vacancy-ordered double perovskite cesium hexabromostannate(IV) (Fm$\bar{3}$m); vdW-DF2; unit cell volume 1394 Å³; number of atoms in the cell 36
InBNSb (R3m); SevenNet-l3i5 (machine-learned potential); cell volume V (hexagonal axes) 221.2 Å³; number of formula units Z 3; volume per atom 18.43 Å³
AlCu (P4/mmm); WC; cell volume V 81.85 Å³; number of atoms in the cell 6
ordered Sn$_{0.5}$Ge$_{0.5}$S (Pm); rev-vdW-DF2; cell volume (4 atoms) 93.75 Å³; volume per atom 23.44 Å³